PBEsol+DMFT run on TlFeSe2 in C2/m, uniaxial strain ε = -3% along [010] (remark: not the ground state) finished: Sommerfeld coefficient = 9.744 mJ/(mol K²)
PBEsol+DMFT run on Hf2CoIr2NiAl2 in P-4m2 finished: Sommerfeld coefficient = 22.400 mJ/(mol K²)
PBEsol+DMFT run on Cr3Au in Pm-3n finished: Sommerfeld coefficient = 16.040 mJ/(mol K²)
PBEsol+DMFT run on FeCoPd2As2 in P-4m2 finished: Sommerfeld coefficient = 29.184 mJ/(mol K²)
PBEsol+DMFT run on CrCo7 in P4/mmm, -3% biaxial strain in the (001) plane finished: Sommerfeld coefficient = 70.960 mJ/(mol K²)
PBEsol+DMFT run on TaCoPtAl in F-43m finished: Sommerfeld coefficient = 23.160 mJ/(mol K²)
PBEsol+DMFT run on RuNi8 in I4/mmm finished: Sommerfeld coefficient = 86.733 mJ/(mol K²)
PBEsol+DMFT run on ScFeCo in Imma finished: Sommerfeld coefficient = 36.48 mJ/(mol K²)
PBEsol+DMFT run on CaFeSb2 in P4/nmm, 1 GPa finished: Sommerfeld coefficient = 11.792 mJ/(mol K²)
PBEsol+DMFT run on Co4CuAgAl4 in Pm finished: Sommerfeld coefficient = 38.10 mJ/(mol K²)
PBEsol+DMFT run on MoO2 in Pbcn finished: Sommerfeld coefficient = 3.957 mJ/(mol K²)
PBEsol+DMFT run on Nb3W3Mo3Mn2Fe in Imm2 finished: Sommerfeld coefficient = 40.04 mJ/(mol K²)
PBEsol+DMFT run on Fe2AlB2 in Cmmm, +1.8% shear strain between [100] and [001] finished: Sommerfeld coefficient = 26.230 mJ/(mol K²)
PBEsol+DMFT run on WMn2Ga(110) slab in Fm-3m, film thickness 4.1 Å finished: Sommerfeld coefficient = 63.20 mJ/(mol K²)
PBEsol+DMFT run on AlB2-type VB2 in P6/mmm, uniaxial strain ε = +3% along [0001] finished: Sommerfeld coefficient = 4.098 mJ/(mol K²) [experimental value: unstrained VB2 (P6/mmm): Sommerfeld coefficient 4.74 mJ/(mol K²)]
PBEsol+DMFT run on Nb4ZrC4 in I4/m finished: Sommerfeld coefficient = 10.530 mJ/(mol K²)